## hexagonal lutetium disilicide (P6/mmm)
PBE results
unit cell volume: 54.64 Å³
number of atoms in the cell: 3
volume per atom: 18.21 Å³

## monoclinic CaGa2SiO6 (P21)
r²SCAN results
volume of the unit cell (40 atoms): 556.8 Å³

## cubic Mg6SbAsN2 (Fm-3m)
r²SCAN results
unit cell volume (Z = 4): 625.6 Å³

## wurtzite zinc(II) oxide (P63mc)
PBEsol results
volume of the unit cell (4 atoms): 47.84 Å³
volume per atom: 11.96 Å³

## VO2 (P21/c)
LDA results
conventional cell volume: 105.2 Å³
number of formula units Z: 4

## cubic dimagnesium carbide (Fm-3m)
PET-MAD-S 1.6 (machine-learned potential) results
unit-cell volume: 161.0 Å³
number of formula units Z: 4
volume per atom: 13.41 Å³

## TaMnNiAl (F-43m)
PBEsol results
unit cell volume: 207.2 Å³
number of formula units Z: 4
volume per atom: 12.95 Å³

## tetragonal Ba2SrPbO5 (P-42m)
HSE06 results
volume of the unit cell: 181.9 Å³
number of formula units Z: 1

## hexagonal MgYTl (P-62m)
PBEsol results
volume of the unit cell (Z = 3): 221.7 Å³
volume per atom: 24.63 Å³

## trigonal LaYIn2O6 (P3m1)
PBEsol results
cell volume: 133.5 Å³
number of formula units Z: 1
volume per atom: 13.35 Å³

## trigonal Zr2TiSe6 (P-3m1)
optB88-vdW results
cell volume (Z = 1): 223.6 Å³

## trigonal mercury(II) iodide (P-3m1)
r2SCAN+rVV10 results
unit cell volume (3 atoms): 108.5 Å³

## Cs4SiGeS6 (Cm)
PET-MAD-S 1.6+D3(BJ) (machine-learned potential) results
conventional cell volume: 795.4 Å³
number of formula units Z: 2

## monoclinic InAsTe3 (P21/m)
r2SCAN+rVV10 results
unit cell volume (10 atoms): 301.8 Å³

## monoclinic Au3Al2GaSe6 (C2/m)
r²SCAN results
volume of the unit cell (24 atoms): 558.0 Å³

## monoclinic MgTi3V2Si2O16 (C2/m)
PBEsol results
unit-cell volume (Z = 2): 550.6 Å³